Computed values

Crystal  Space group  System  Functional  Remark  Result
GaTaF6  Fm-3m  holes  r²SCAN + SOC  -  thermopower at 900 K for a doping level of 1e+18 cm⁻³ 755 μV/K; thermopower at 900 K for a doping level of 1e+19 cm⁻³ 557 μV/K; thermopower at 900 K for a doping level of 1e+20 cm⁻³ 359 μV/K; thermopower at 900 K for a doping level of 1e+21 cm⁻³ 164 μV/K
Bi2Te3-type In$_2$Te$_3$  R$\bar{3}$m  hole transport  HSE06 + SOC  -  thermopower at 900 K for a doping level of 1e+21 cm⁻³ 9 μV/K
CaGaN  P4/nmm  CB electrons  r²SCAN + SOC  The undoped crystal's own electrons and holes change the coefficient by 10 μV/K or more up to 10²¹ per cm³ at 300 K, up to 10²¹ at 600 K and up to 10²¹ at 900 K, and the second set's often at heavier doping and lower temperature too. Those values hang on the overlap, and on giving electrons and holes the same relaxation time. r2SCAN can close a real gap. HSE06 gives these bands no gap  thermopower at 900 K for a doping level of 1e+18 cm⁻³ -17 μV/K; thermopower at 900 K for a doping level of 1e+19 cm⁻³ -17 μV/K; thermopower at 900 K for a doping level of 1e+20 cm⁻³ -16 μV/K; thermopower at 900 K for a doping level of 1e+21 cm⁻³ -15 μV/K
Ag$_3$Sc$_3$TiS$_8$  R$\bar{3}$m  CB electrons  HSE06 + SOC  -  thermopower at 900 K for a doping level of 1e+18 cm⁻³ -803 μV/K; thermopower at 900 K for a doping level of 1e+19 cm⁻³ -607 μV/K; thermopower at 900 K for a doping level of 1e+20 cm⁻³ -408 μV/K; thermopower at 900 K for a doping level of 1e+21 cm⁻³ -209 μV/K